Computed values

## ordered Mg0.5Zn0.5TiO3 (R3)
r²SCAN results
bulk modulus K: 186 GPa